Computed values

* Mo1 Pd1 V2 in P4/nmm, No. 129: PBEsol unit-cell volume 111.7 Å³, number of formula units Z 2, volume per atom 13.96 Å³
* half-Heusler ScPdSb: PBEsol volume of the unit cell (12 atoms) 248.8 Å³, volume per atom 20.73 Å³
* C12H12MnN10O2S2 in P21/c: r2SCAN+rVV10 conventional cell volume (Z = 2) 863.5 Å³
* B4 N3 P1 in Amm2, No. 38: PET-OMat-S (machine-learned potential) unit cell volume (Z = 2) 118.0 Å³
* As1 Ge3 K1 Se5 in P1, No. 1: r2SCAN unit-cell volume (Z = 1) 281.9 Å³
* Hf1 P6 Y5 in C2/m, No. 12: r2SCAN volume of the conventional unit cell 524.9 Å³, number of atoms in the cell 24
* Ga2 Li1 Ru1 in Fm-3m, No. 225: PBE unit-cell volume 222.9 Å³, number of formula units Z 4, volume per atom 13.93 Å³
* Co12 P7 Ti2 in P-6, No. 174: r2SCAN volume of the conventional unit cell 232.3 Å³, number of atoms in the cell 21, volume per atom 11.06 Å³